DFT results

r2SCAN+rVV10 with HSE06 band edges run on AlInN2(100) [wurtzite (11-20)] with a Sm2O2S(01-11) overlayer (remark: 4f levels left out) finished: ΔEv (film relative to the substrate) = -0.619 eV, ΔEc (film relative to the substrate) = 0.799 eV
r2SCAN+rVV10 with HSE06 band edges run on TiO2(100) [P42/mnm] with a PrN(100) overlayer (remark: 4f levels left out) finished: ΔEv (film relative to the substrate) = 2.73 eV, ΔEc (film relative to the substrate) = -0.225 eV
r2SCAN+rVV10 with HSE06 band edges run on cubic CdS(111)A with a Bi2Se3(0001) overlayer finished: ΔEv (film relative to the substrate) = -0.365 eV, ΔEc (film relative to the substrate) = -2.25 eV
r2SCAN+rVV10 with HSE06 band edges run on P42/mcm AgTaF6(102) on P3221 SiO2(01-11) finished: ΔEv (film relative to the substrate) = 0.881 eV, ΔEc (film relative to the substrate) = -1.78 eV